Calculated properties

r2SCAN+rVV10 predicts that monoclinic Ag1 S4 Tl2 V1 [C2/c] has a hull distance of 0.0 meV/atom, a cohesive energy E_c of 3.79 eV atom⁻¹, a density of 5.74 g/cc and an E_form (SOC) of -0.615 eV atom⁻¹.
r²SCAN predicts that monoclinic Dy2 O1 S2 [P2₁/c] (remark: 4f levels left out) has a hull distance of 9 meV/atom and a density of 7.01 g/cc.
r2SCAN+rVV10 gives CsRb2TlCl6 [R-3] a hull distance of 57 meV/atom, a cohesive energy E_c of 3.05 eV atom⁻¹, a density of 3.37 g/cc and an E_form (SOC) of -1.773 eV atom⁻¹.
r²SCAN gives orthorhombic Pu2 S4 U1 [Pbam] a hull distance of 77 meV/atom, a cohesive energy E_c of 5.43 eV atom⁻¹, a density of 8.25 g/cc and an E_form (SOC) of -1.982 eV atom⁻¹.
r2SCAN+rVV10 gives C28H22Cl4O4 [P-1] a hull distance of 214 meV/atom, a cohesive energy E_c of 5.07 eV atom⁻¹ and a density of 1.66 g/cc.
r2SCAN+rVV10 predicts that monoclinic ordered RbBr₀.₂Cl₀.₈ [C2/m] has a hull distance of 7 meV/atom, a cohesive energy E_c of 3.30 eV atom⁻¹ and a density of 2.99 g/cc.
r²SCAN predicts that FrRb2PtO4 [Immm] has a hull distance of 0.0 meV/atom, a density of 6.15 g/cc and an E_form (SOC) of -1.193 eV atom⁻¹.
r²SCAN gives K4ScPu3O8 [R-3m] a hull distance of 22 meV/atom, a cohesive energy E_c of 5.27 eV atom⁻¹, a density of 6.73 g/cc and an E_form (SOC) of -2.764 eV atom⁻¹.
r²SCAN gives monoclinic Ag2 Np1 O6 Pb2 [C2/m] a hull distance of 80 meV/atom, a cohesive energy E_c of 4.56 eV atom⁻¹, a density of 7.24 g/cc and an E_form (SOC) of -1.538 eV atom⁻¹.
r2SCAN+U predicts that CsKMoF6 [P-31c] has a hull distance of 40 meV/atom and a density of 3.11 g/cc.
r²SCAN predicts that orthorhombic Co2 Sb2 Ta1 Y1 [Pmn2₁] has a hull distance of 86 meV/atom, a cohesive energy E_c of 4.98 eV atom⁻¹, a density of 9.20 g/cc and an E_form (SOC) of -0.536 eV atom⁻¹.
r2SCAN+U gives monoclinic Ge1 Na1 Np1 O5 [C2/c] a hull distance of 50 meV/atom and a density of 5.88 g/cc.
r²SCAN predicts that orthorhombic barium chloride hydroxide (Ba(OH)Cl) [Pnma] has a hull distance of 0.0 meV/atom, a cohesive energy E_c of 4.47 eV atom⁻¹ and a density of 4.34 g/cc.
r²SCAN gives rhombohedral Ca1 Pa1 S6 Sc2 [R3] a hull distance of 60 meV/atom, a cohesive energy E_c of 5.53 eV atom⁻¹, a density of 3.90 g/cc and an E_form (SOC) of -2.108 eV atom⁻¹.
r²SCAN predicts that tetragonal Mn1 Nd1 O1 P1 [P4/nmm] (remark: 4f levels left out) has a hull distance of 0.0 meV/atom, a density of 5.84 g/cc and a total magnetic moment without the 4f contribution of 0.00 μB per formula unit.
r²SCAN predicts that triclinic Ac1 K1 O8 S2 [P1̄] has a hull distance of 0.0 meV/atom, a cohesive energy E_c of 5.07 eV atom⁻¹, a density of 4.55 g/cc and an E_form (SOC) of -2.320 eV atom⁻¹.